[a learned potential, harmonic, on a structure that the potential relaxed and DFT didn't] Be₇NbO₉F (No. 3): first phononic band gap edge ratio from a machine-learned interatomic potential (upper/lower, 1 when there is no gap) = 1, vibrational zero-point energy calculated with a machine learning force field = 107.2 meV atom⁻¹, harmonic lattice entropy at 298 K from ML force field phonons = 166 J/(mol K)